First-principles data

chalcopyrite AgAlS2 (space group I-42d) by r²SCAN => Δa/a (%) per 1% ΔV/V 0.29, Δc/c (%) per 1% ΔV/V 0.42
Hf5Al2C3 (space group R-3m) by r²SCAN => Δa/a (%) per 1% ΔV/V 0.31, Δc/c (%) per 1% ΔV/V 0.38
CdCu2SiTeS3 (space group Cm) by r²SCAN => Δa/a (%) per 1% ΔV/V 0.30, axial strain ε_b (%) at a volume strain of 1% 0.31, Δc/c (%) per 1% ΔV/V 0.37
MgSb2S4 (space group C2/m) by r2SCAN+rVV10 => Δa/a (%) per 1% ΔV/V 0.42, axial strain ε_b (%) at a volume strain of 1% 0.10, Δc/c (%) per 1% ΔV/V 0.54
BaMgGe (space group P4/nmm) by r²SCAN => Δa/a (%) per 1% ΔV/V 0.28, Δc/c (%) per 1% ΔV/V 0.44
spherocobaltite (CoCO3) by r2SCAN+U => Δa/a (%) per 1% ΔV/V 0.21, Δc/c (%) per 1% ΔV/V 0.58
Nb2CaO4 (space group Pbcm) by r²SCAN => Δa/a (%) per 1% ΔV/V 0.27, axial strain ε_b (%) at a volume strain of 1% 0.44, Δc/c (%) per 1% ΔV/V 0.29
Zn2TeSe (space group R3m) by r2SCAN+rVV10 => Δa/a (%) per 1% ΔV/V 0.34, Δc/c (%) per 1% ΔV/V 0.32
CdMg5S6 (space group C2/m) by r²SCAN => Δa/a (%) per 1% ΔV/V 0.33, axial strain ε_b (%) at a volume strain of 1% 0.34, Δc/c (%) per 1% ΔV/V 0.33
AlCa3As3 (space group Pnma) by r²SCAN => Δa/a (%) per 1% ΔV/V 0.39, axial strain ε_b (%) at a volume strain of 1% 0.22, Δc/c (%) per 1% ΔV/V 0.39